Calculated properties

hybrid DFT (HSE06) gives Sn3C5 (P-43m) a min. optical phonon freq. at Γ (imag. as negative) of 154.6 1/cm.
hybrid DFT (HSE06) predicts that NbRuAs (F-43m) has a min. optical phonon freq. at Γ (imag. as negative) of 209.2 1/cm.
DFT (PBEsol) gives GaYF6 (Fm-3m, #225) ((001) plane strained biaxially by +2%) a min. optical phonon freq. at Γ (imag. as negative) of 52.35 1/cm, an ε_∞ (isotropic average) of 2.067, a static refractive index n(0) averaged over directions of 1.438 and a signed birefringence (n_ε − n_ω) of -0.004.
PET-MAD-S 1.6 (machine-learned potential) gives Rh2TaHf3 (P4/mmm, #123) a min. optical phonon freq. at Γ (imag. as negative) of 61.16 1/cm.
PET-OMAD-S (machine-learned potential) predicts that AgLa2Si (Fm-3m, #225) has a min. optical phonon freq. at Γ (imag. as negative) of 83.98 1/cm.
MACE-MPA-0 (machine-learned potential) gives HfPt3B (Pm-3m) a min. optical phonon freq. at Γ (imag. as negative) of -80.33 1/cm.
DFT (r2SCAN) gives SiC2N4 (Pn-3m, #224) (at 4 gigapascals) a min. optical phonon freq. at Γ (imag. as negative) of -161.3 1/cm, an ε_∞ (isotropic average) of 2.485, a static refractive index n(0) averaged over directions of 1.577 and a signed birefringence (n_ε − n_ω) of 0.000.
hybrid DFT (HSE06) predicts that MoBiN3 (Pmc21, #26) (using the YMoN3 cell parameters) has a min. optical phonon freq. at Γ (imag. as negative) of 41.16 1/cm.
DFT (PBEsol) predicts that HfCs2Cl4Br2 (C2/m, #12) ((100) plane strained biaxially by +3%) has a min. optical phonon freq. at Γ (imag. as negative) of 33.10 1/cm, an ε_∞ (isotropic average) of 3.113 and a static refractive index n(0) averaged over directions of 1.764.
SevenNet-l3i5 (machine-learned potential) predicts that TlK2RbBr4 (P2/m, #10) has a min. optical phonon freq. at Γ (imag. as negative) of 24.25 1/cm.
hybrid DFT (HSE06) predicts that NiPdSr (Imma, #74) has a min. optical phonon freq. at Γ (imag. as negative) of 86.38 1/cm.
optPBE-vdW gives InScRb2Br6 (R-3, #148) a min. optical phonon freq. at Γ (imag. as negative) of 23.49 1/cm.